DFT results

With r2SCAN, we obtain for V2MoMn (space group P4/mmm) a volume of the conventional unit cell of 55.60 Å³ and a number of formula units Z of 1.
Calculations on CaMn$_{2}$O$_{4}$ marokite with rev-vdW-DF2 yield a conventional cell volume (Z = 4) of 303.5 Å³.
With PET-OMAD-S (machine-learned potential), we obtain for monoclinic PbN3Br (space group P21/m) a unit cell volume of 178.1 Å³ and a number of formula units Z of 2.
With PBEsol, we obtain for LiBrF$_{4}$ (space group I$\bar{4}$) a unit-cell volume (12 atoms) of 194.4 Å³ and a volume per atom of 16.20 Å³.
Calculations on CsRbThPbS4 (space group P2/m) with MS0 yield a conventional cell volume (8 atoms) of 250.7 Å³ and a volume per atom of 31.34 Å³.
Calculations on Cs$_{2}$Cu$_{2}$Cl$_{3}$I$_{3}$ (space group Cm) with PBE yield a volume of the unit cell of 724.4 Å³ and a number of atoms in the cell of 20.
With PBEsol, we obtain for Ag$_{3}$Ni$_{3}$Sn$_{2}$ (space group P$\bar{6}$m2) a unit cell volume of 122.3 Å³ and a number of atoms in the cell of 8.
Calculations on Th$_{2}$(CN$_{2}$)N$_{2}$ (space group P$\bar{3}$m1) with HSE06 yield a unit cell volume of 113.9 Å³ and a number of atoms in the cell of 7.
Calculations on TaNbW$_{2}$Mo$_{2}$ (space group Amm2) with SevenNet-l3i5 (machine-learned potential) yield a volume of the unit cell of 200.8 Å³ and a number of formula units Z of 2.
Calculations on Ag$_{2}$Au$_{3}$ (space group P4/m) with r2SCAN yield a volume of the conventional unit cell of 173.9 Å³, a number of atoms in the cell of 10 and a volume per atom of 17.39 Å³.
With PBE, we obtain for CrReCo$_{2}$P$_{2}$ (space group Pmn2$_{1}$) a cell volume (12 atoms) of 139.6 Å³.
Calculations on BaPdCdGa (space group R3m) with PET-OMAD-S (machine-learned potential) yield a unit-cell volume (hexagonal axes) of 307.8 Å³, a number of atoms in the cell of 12 and a volume per atom of 25.65 Å³.
Calculations on Pd$_{4}$GeSi (space group Pmmn) with PBE yield a cell volume V (12 atoms) of 178.8 Å³.
With PET-OMat-S+D3(BJ) (machine-learned potential), we obtain for SbPN$_{2}$Cl$_{4}$ (space group Cm) a conventional cell volume of 395.6 Å³, a number of formula units Z of 2 and a volume per atom of 24.73 Å³.
With PBEsol, we obtain for tetragonal perovskite lead titanium oxide a unit cell volume (Z = 1) of 63.44 Å³.
Calculations on Hf$_{2}$ZrNbO$_{8}$ (space group Pmm2) with MACE-MPA-0 (machine-learned potential) yield a unit cell volume (Z = 1) of 135.5 Å³ and a volume per atom of 11.30 Å³.